Simulation summary

ScAg$_2$In$_4$ (space group I4/mmm) | r2SCAN | unit cell volume: 308.8 Å³ | number of atoms in the cell: 14 | volume per atom: 22.06 Å³
SrCuSeF (space group P4/nmm) | CHGNet 0.3.0 (machine-learned potential) | volume of the conventional unit cell (Z = 2): 150.0 Å³
Cs5GdS4 (space group P42mc) | PBE | cell volume V: 926.6 Å³ | number of formula units Z: 2 | volume per atom: 46.33 Å³
La$_4$Co$_3$O$_{10}$ (space group Fmm2) | r2SCAN+U | volume of the unit cell: 831.6 Å³ | number of atoms in the cell: 68 | volume per atom: 12.23 Å³
cubic BaZrO3 (space group Pm-3m) | PBEsol | unit cell volume: 73.13 Å³ | number of formula units Z: 1 | volume per atom: 14.63 Å³
MgAg$_6$Al (space group P4/mmm) | GAM | volume of the conventional unit cell (8 atoms): 147.2 Å³
PdS (space group P4$_2$/mmc) | r2SCAN | conventional cell volume: 75.36 Å³ | number of atoms in the cell: 4
TiNbAu (space group P4/nmm) | HSE06 | unit cell volume (6 atoms): 102.8 Å³
LaAl$_2$Ga$_2$ (space group P$\bar{3}$m1) | PET-OMat-S (machine-learned potential) | cell volume (5 atoms): 116.3 Å³
Zn5HgO6 (space group C2/m) | MACE-MPA-0 (machine-learned potential) | volume of the unit cell: 265.5 Å³ | number of formula units Z: 2
RbAgTe (space group I4$_1$md) | r2SCAN+rVV10 | unit cell volume: 395.6 Å³ | number of atoms in the cell: 12
MgCr$_2$O$_4$ (space group Fd$\bar{3}$m) | r2SCAN+rVV10 | unit cell volume: 574.6 Å³ | number of formula units Z: 8
SrPtGeSi$_2$ (space group Fmm2) | MACE-MPA-0 (machine-learned potential) | conventional cell volume: 391.0 Å³ | number of formula units Z: 4
GaHf3N2 (space group P63/mmc) | r2SCAN | conventional cell volume (12 atoms): 169.0 Å³ | volume per atom: 14.08 Å³
AgAlO2 (space group P63/mmc) | SCAN+rVV10 | unit-cell volume: 86.92 Å³ | number of formula units Z: 2 | volume per atom: 10.87 Å³
Ba$_8$La (space group I4/mmm) | MACE-MPA-0 (machine-learned potential) | unit cell volume (Z = 2): 1055 Å³ | volume per atom: 58.62 Å³
CSi$_7$ (space group R3m) | GFN1-xTB (tight binding) | unit cell volume (hexagonal axes, Z = 3): 462.8 Å³ | volume per atom: 19.28 Å³
PtCoO2 (space group R-3m) | PBE | unit cell volume (hexagonal axes, 12 atoms): 127.0 Å³ | volume per atom: 10.58 Å³
C$_8$H$_{24}$AlGe$_2$P (space group P$\bar{1}$) | r2SCAN+rVV10 | unit cell volume (72 atoms): 715.7 Å³
NaLi$_2$TcO$_4$ (space group I$\bar{4}$2m) | r2SCAN | volume of the conventional unit cell (16 atoms): 186.4 Å³ | volume per atom: 11.65 Å³
RbInCu$_2$O$_4$ (space group Amm2) | PBEsol | volume of the unit cell: 218.8 Å³ | number of formula units Z: 2 | volume per atom: 13.68 Å³
RuSbS (space group P2$_1$) | PET-OMAD-S (machine-learned potential) | unit-cell volume (12 atoms): 216.7 Å³
Sn$_3$Si$_5$ (space group P3m1) | PET-MAD-S 1.6 (machine-learned potential) | unit-cell volume: 203.3 Å³ | number of formula units Z: 1
ScAg$_2$Zn (space group Fm$\bar{3}$m) | HSE06 | cell volume V: 285.2 Å³ | number of atoms in the cell: 16
Ta$_3$NiSi$_4$ (space group Pm) | PBEsol | conventional cell volume (Z = 1): 115.1 Å³ | volume per atom: 14.39 Å³
C$_{24}$H$_{26}$N$_4$O$_{14}$ (space group P$\bar{1}$) | r2SCAN+rVV10 | unit-cell volume: 629.7 Å³ | number of atoms in the cell: 68
ZnPo (space group P63mc) | PBEsol+SOC | unit cell volume (4 atoms): 126.0 Å³ | volume per atom: 31.50 Å³
ReMn$_5$Pt$_2$ (space group Amm2) | PBEsol | conventional cell volume: 193.2 Å³ | number of atoms in the cell: 16
In$_2$SeS (space group P6$_3$mc) | LDA | conventional cell volume (8 atoms): 210.5 Å³ | volume per atom: 26.31 Å³
Sb$_2$Se (space group P$\bar{3}$m1) | r2SCAN+D4 | cell volume V (9 atoms): 263.2 Å³
Ta$_2$NbW$_5$ (space group Cmmm) | PBEsol | unit cell volume (Z = 4): 520.5 Å³
Al$_3$Nb$_3$C$_4$ (space group P3m1) | r2SCAN | unit cell volume (10 atoms): 125.6 Å³